DFT results

According to phonons alone in r²SCAN, at 300 K, Ti3CN2 [P-3m1, trigonal] has a mean free path of electrons at 300 K in r2SCAN of 4.9 nm. According to phonons alone in r²SCAN, at 300 K, ordered ScIn0.5Ga0.5HfN [P3m1, trigonal] has a mean free path of electrons at 300 K in r2SCAN of 13.1 nm. At the phonons alone in r²SCAN, at 300 K level, Ti8C4Bi [C2/m, monoclinic] shows a mean free path of electrons at 300 K in r2SCAN of 4.6 nm. According to phonons alone in r²SCAN, at 300 K, Hf8C2N3 [C2/m, monoclinic] has a mean free path of electrons at 300 K in r2SCAN of 4.5 nm.